First-principles data

SrO<sub>2</sub> (strontium dioxide) (space group Immm, #71), [100] axis strained uniaxially by -1% | MACE-MPA-0+D3(BJ) (machine-learned potential) | E<sub>strained</sub> − E<sub>unstrained</sub>: 0.452 meV atom⁻¹ | σ (uniaxial, tension positive): -0.951 GPa
Bi1 Cu1 Sr1 (space group P6<sub>3</sub>/mmc, #194), (10-12) slab | r2SCAN | surface energy σ: 0.7 J/m^2
Fr2AgBi (space group Cmcm) | r²SCAN+rVV10 | V/N: 44 A^3/atom
ThCr2Si2-type LaPd<sub>2</sub>As<sub>2</sub> | r2SCAN | N(E<sub>F</sub>): 0.30 per eV per atom
In<sub>2</sub>AsP(110) with a dysprosium overlayer | r²SCAN with HSE06 band edges (remark: this method failed a lab check: a barrier's change between two contacts on one III–V crystal; this method failed a lab check: a barrier's change between two nitrides or other such compounds on Si or Ge; 4f levels left out) | Schottky barrier to the conduction band: -0.19 eV | Schottky barrier to the valence band: 0.94 eV
Al1 Ge1 La1 O5 (space group C2/c, #15), neutral vacancy on the oxygen sublattice (next to 2 Al), 32 atoms/cell | HISS | calculated maximum bandgap in the neighbourhood of the Fermi energy: 3.719 eV | calculated HOMO-LUMO gap: 2.786 eV
LiSrAl<sub>3</sub>N<sub>4</sub> (strontium lithium aluminum nitride) (space group P-1, #2) | r²SCAN shifted to the HSE06 gap | direct absorption edge (α = 1 μm⁻¹): 4.72 eV | calculated energy difference ΔE (absorption onset minus band gap): 0.63 eV | direct absorption edge (α = 10 μm⁻¹): 5.15 eV | α at 589 nm (direct transitions only): 0.00 per μm | ideal solar conversion efficiency of a 0.5 micron thick PV cell without phonon-assisted absorption: 0.0 %
Bi2 S2 Te1 (space group R3m, #160), iron replacing bismuth, 3a position (0, 0, 0), optimal growth conditions for forming this defect | r²SCAN+rVV10 with HSE06 band edges | defect formation energy with E<sub>F</sub> halfway between the VBM and CBM: 1.11 eV
Al3 Cr1 (space group I4/mmm, #139) | optB88-vdW (remark: not the ground state) | density of states N(E) averaged over approximately E<sub>F</sub> ± 0.2 eV: 0.484 states/eV per atom | spin polarization near E<sub>F</sub>: 17.07 % | max. atomic spin moment m<sub>s</sub>: 2.116 Bohr magnetons
C1 Ni1 Ti2 (space group Cmcm, #63) | r2SCAN | plasma energy ħω_p: 4.17 eV | √⟨v_F²⟩: 4.39 ×10⁵ m/s | ρ<sub>0</sub> × λ: 13.4 ×10⁻¹⁶ Ω m² | min. plasma freq.: 1.74 eV | ω<sub>p</sub>,max: 5.20 eV | ρλ product along the best axis: 8.66 ×10⁻¹⁶ Ω m²
Cr1 Hf1 N3 Nb1 (space group C2/m, #12) | PET-OMat-S (machine-learned potential) (remark: not the ground state) | V/N: 11 A^3/atom
Co3 Nb2 Zn2 (space group R-3m, #166), AFM, alternating (10-10) planes | HISS | calculated electronic band gap: 0.0 eV
Al1 Hf7 N8 (space group P3m1, #156) | r2SCAN | lowest plasma energy ħω_p over all polarisations: 0.93 eV | ratio of the second-largest to the largest principal plasma energy: 1 | solar absorptance of a flat surface: 16 % | light transmittance τ<sub>v</sub> of a layer of thickness 10 nm under daylight illumination: 62 % | −Re(ε)/Im(ε) at a wavelength of 800 nm: 8.36 | R at 800 nm: 96 %
Mo1 Nb12 O33 (space group P1, #1) | HSE06 | calculated electronic band gap: 3.4 eV
non-crystalline Hf<sub>2</sub>Si<sub>2</sub>N<sub>2</sub>O<sub>5</sub>, lead replacing hafnium | HSE06 (remark: this method missed its lab check in oxides; a learned potential made the glass) | trap level σ over sites (vertical transition 0 → -1, energies from E<sub>v</sub>): 0.29 eV | trap level σ over sites (vertical transition -1 → 0, energies from E<sub>v</sub>): 0.37 eV | trap level σ over sites (vertical transition -1 → -2, energies from E<sub>v</sub>): 0.24 eV
Hg1 Mg1 S2 (space group P3m1, #156) | HSE06 | calculated minimum direct band gap: 1.73 eV | calculated E<sub>g</sub>^SOC: 1.71 eV | calculated minimum direct band gap with spin-orbit coupling: 1.71 eV